r²SCAN predicts that CuAu2F8 [P21/c] has a square root of the per-axis mean-square displacement (MSD) of Cu at 0 K of 0.045 angstrom, a square root of the per-axis mean-square displacement (MSD) of Au at 0 K of 0.035 angstrom and a square root of the per-axis mean-square displacement (MSD) of F at 0 K of 0.067 angstrom.

r2SCAN+rVV10 predicts that La2Bi [I4/mmm] has a square root of the per-axis mean-square displacement (MSD) of La at 0 K of 0.040 angstrom and a square root of the per-axis mean-square displacement (MSD) of Bi at 0 K of 0.035 angstrom.

r2SCAN+rVV10 predicts that SrCaMgAs2 [Cmc21] has a square root of the per-axis mean-square displacement (MSD) of Sr at 0 K of 0.047 angstrom, a square root of the per-axis mean-square displacement (MSD) of Ca at 0 K of 0.052 angstrom, a square root of the per-axis mean-square displacement (MSD) of Mg at 0 K of 0.057 angstrom and a square root of the per-axis mean-square displacement (MSD) of As at 0 K of 0.044 angstrom.

r²SCAN gives zinc tin phosphide [P-4m2] a square root of the per-axis mean-square displacement (MSD) of Zn at 0 K of 0.047 angstrom, a square root of the per-axis mean-square displacement (MSD) of Sn at 0 K of 0.037 angstrom and a square root of the per-axis mean-square displacement (MSD) of P at 0 K of 0.048 angstrom.